r²SCAN+rVV10 gives monoclinic Tl$_{2}$PaZr$_{2}$Se$_{6}$ (thallium protactinium zirconium selenide) (C2/m, No. 12) a unit cell volume (Z = 2) of 624.4 Å³.
r2SCAN gives trigonal Ba-Ce-Au-Sn compound BaCeAu$_{2}$Sn$_{2}$ (P-3m1, No. 164) a volume of the conventional unit cell (Z = 1) of 169.6 Å³ and a volume per atom of 28.27 Å³.
PBE predicts that rhombohedral ordered Mg$_{0.5}$Zn$_{0.5}$SiO$_{3}$ (R3, No. 146) has a unit cell volume (hexagonal axes, 30 atoms) of 277.4 Å³.
r2SCAN gives rhombohedral Ir$_{2}$Si$_{3}$S$_{3}$ (R-3, No. 148) a unit cell volume (hexagonal axes) of 1635 Å³ and a number of formula units Z of 12.
r2SCAN predicts that B2 MgPd has a conventional cell volume of 31.32 Å³, a number of atoms in the cell of 2 and a volume per atom of 15.66 Å³.
PBE gives rhombohedral Ca$_{4}$PdO$_{6}$ (calcium palladium oxide) (R-3c, No. 167) a unit cell volume (hexagonal axes) of 860.8 Å³ and a number of atoms in the cell of 66.
HSE06 gives orthorhombic Fe-Mn-Pt-Ni compound FeMnPt$_{3}$Ni$_{4}$ (Imm2, No. 44) (remark: doubtful) a volume of the unit cell of 241.2 Å³ and a number of formula units Z of 2.
r2SCAN predicts that Mg6Pd5Bi (Immm) has a cell volume (Z = 2) of 412.3 Å³.
r2SCAN gives orthorhombic Si$_{2}$GeSn (Ama2, No. 40) a conventional cell volume of 386.7 Å³, a number of formula units Z of 4 and a volume per atom of 24.17 Å³.
PBEsol gives Ba2LaRuO6 (R-3) a cell volume (hexagonal axes, Z = 3) of 459.3 Å³.
r2SCAN gives Sn2Ge3SeTe4 (Imm2) a unit-cell volume of 583.3 Å³ and a number of formula units Z of 2.
PBEsol gives rhombohedral TiNb$_{3}$CN$_{3}$ (R3m, No. 160) a unit cell volume (hexagonal axes, Z = 3) of 248.8 Å³ and a volume per atom of 10.37 Å³.